Computed values

formula; space group; functional; result
Cu2CdSiS4; Pmn21; BLYP; "unit cell volume 333.4 Å³; number of atoms in the cell 16"
AgAu3Sn; Cm; DFT-PBEsol; unit cell volume (Z = 2) 180.0 Å³
MgTaNbO6; P-421m; DFT-PBEsol; unit cell volume (Z = 2) 204.7 Å³
Nb5Cr; Cmmm; r2SCAN-L; "unit cell volume (Z = 2) 204.6 Å³; volume per atom 17.05 Å³"
CaMgSn; P4/nmm; r2SCAN+SOC; unit cell volume (Z = 2) 164.7 Å³
cubic CaTiO3; -; DFT-PBEsol; unit cell volume (5 atoms) 57.01 Å³
ordered ZrSnS3.5Se0.5; P3m1; r2SCAN+D3(BJ); unit cell volume (12 atoms) 279.1 Å³
ordered Mg0.6Zn0.4Te; I-4m2; DFT (r2SCAN); unit cell volume (20 atoms) 633.4 Å³
TaPd; P4/nmm; MS-PBEl; unit cell volume (Z = 2) 64.97 Å³
NbAs; I41md; DFT (r2SCAN); unit cell volume (Z = 4) 140.5 Å³
Hf5Te6Se2; C2/m; DFT-PBEsol; "unit cell volume 696.5 Å³; number of formula units Z 2; volume per atom 26.79 Å³"
Sc3GaN4; Cmmm; hybrid DFT (HSE06); "unit cell volume 174.7 Å³; number of formula units Z 2; volume per atom 10.92 Å³"
K2BiFeO6; Fm-3m; DFT (r2SCAN); "unit cell volume 508.4 Å³; number of formula units Z 4"
BSb; F-43m; rev-vdW-DF2; "unit cell volume 145.4 Å³; number of atoms in the cell 8; volume per atom 18.17 Å³"
WMo3S8; Imm2; optB88-vdW; "unit cell volume 443.7 Å³; number of formula units Z 2; volume per atom 18.49 Å³"
CdRhNiTl; F-43m; DFT (r2SCAN); "unit cell volume 259.3 Å³; number of atoms in the cell 16; volume per atom 16.21 Å³"